First-principles data

Crystal	Space group	Method	Remark	Result
Ba1 Rh2 Sn2 Sr1	P4mm	r2SCAN meta-GGA	-	real permittivity ε′ at 633 nm -2.8; optical dielectric constant (imaginary part, 633 nm) 13
Ca3Ni2Sn4	C2/m	DFT (PBEsol)	-	B_0 59 GPa
In1 Zr3	Pmmm	PET-OMat-S (machine-learned potential)	-	lowest Γ-point phonon frequency excluding acoustic modes (imaginary reported as negative) 107.0 1/cm
Ag1 Al2 La1	R-3m	r2SCAN meta-GGA	-	N(E_F) 0.51 per eV per atom
Pr3CuSi3	Imm2	r2SCAN+rVV10	4f levels left out	calculated bandgap 0.00 eV
amorphous Hf41Al31Sr28 oxide	-	r2SCAN with HSE06's shift	a learned potential made the glass	calculated E_g (Tauc) 5.507 eV; index of refraction at 633 nm 1.861
Ca3 La12 N15 Ni5	P2	r2SCAN meta-GGA	-	ΔH_f -1.23 eV atom⁻¹
Nd3Se4	I-43d	r2SCAN+rVV10	-	ΔH_f -2.18 eV atom⁻¹